Calculated properties

We ran HSE03 on the Co-Pt-Cu compound Co₂Pt₂Cu₃ (C2/m, No. 12) (+1.5% biaxial strain in the (001) plane, other dimensions held) and found that its net magnetic moment μ is 0.70 μB per atom.
We ran HISS on In₃Ga₃Se₂STe₃ (P1, No. 1) (remark: doubtful: it includes the strain energy of another functional's geometry) and found that its ΔH_mix relative to InGaSeTe (Cm) and InGaSTe (Cm) is -0.135 meV per atom.